Calculated properties

At the PET-MAD corrected by r2SCAN level, BeSrSiO4 [P63, No. 173] (temperature: 1200) shows a mean linear thermal expansion coefficient from 300 to 1200 K by molecular dynamics with a DFT-corrected potential of 12.4 ppm/°C and a magnitude of the mean CLTE, 300 K to 1200 K of 12.4 ppm/°C.